| Crystal | Space group | System | Functional | Result |
|---|---|---|---|---|
| Heusler Co2NbSn | - | - | DFT-r2SCAN | highest mode slope 2.3 cm-1/GPa; highest mode Gruneisen parameter 2.07; least Gruneisen parameter of modes from 50 cm-1 1.86; bulk modulus 187 GPa |
| YIrZn | Cmcm, orthorhombic | neutral Zn(Ir) center, 36-atom cell, from the pure elements | r2SCAN+SOC | formation energy 0.83 eV |
| MgAuIn | F-43m, cubic | - | DFT-r2SCAN | elastic constant C44 23.67 GPa; Poisson's ratio (Hill average) 0.362; longitudinal speed of sound in a polycrystal 3.543 km/s; transverse speed of sound in a polycrystal 1.649 km/s; elastic Debye temperature 196.3 K |
| LaAu2AgAl2 | P-3m1 | - | SevenNet-l3i5 (machine-learned potential) | shear modulus (Hill average) 20.00 GPa; Young's modulus (Hill average) 55.27 GPa; elastic constant C11 117.6 GPa; elastic constant C12 74.87 GPa; elastic constant C13 60.72 GPa; elastic constant C33 88.27 GPa |
| Fr2RbH3 | I4/mmm, tetragonal | - | SG4 | lowest optical phonon at the zone centre (negative if imaginary) 24.90 cm⁻¹ |
| K2PbO3 | Cmc2_1, orthorhombic | gap: own, wavelength: 589, thickness: 500 | DFT-r2SCAN | calculated height of the onset of absorption above the band gap 0.08 eV; calculated Kane energy of the transition across the least direct gap 0.52 eV; refractive index at 589 nm 1.98; birefringence at 589 nm 0.117 |
| InGa2AlAs4 | I-42m | - | TM | volume 23.7 Å³/atom |
| MgSc2Nb3N6 | C2/m, monoclinic | - | DFT-r2SCAN | states at the Fermi level 0.26 per eV per atom |
| AuCdSb | F-43m | - | DFT-r2SCAN | bulk modulus 81 GPa |
| half-Heusler TiNiGe | - | - | DFT-r2SCAN | mean longitudinal polar phonon 40 meV |
| Zn8Se7S | F-43m | Fe on Zn's site, site 16e at 0.62 0.62 0.62 | r2SCAN with HSE06 band edges | emission width at 300 K (electron capture at charge +1) 0.26 eV |
| C11H19ClNNbOSi | P-1, triclinic | - | r2SCAN+rVV10 | bulk over shear modulus 1.63; longitudinal sound speed 3.44 km/s; transverse sound speed 2.00 km/s; mean sound speed 2.22 km/s; Debye temperature 307 K; minimum lattice thermal conductivity 0.90 W/(m K) |